DFT results

Task: estimate the r²SCAN result for Mn₂Fe₄GeSi (space group P4̄m2).
Answer: ρλ product along the least favorable axis 10.7 ×10⁻¹⁶ Ω m² and transport spin polarization 62 %

Q: What does r²SCAN give for BaRhPdAs2 (space group I-4m2)?
A: The ρλ product along the least favorable axis is 31.4 ×10⁻¹⁶ Ω m².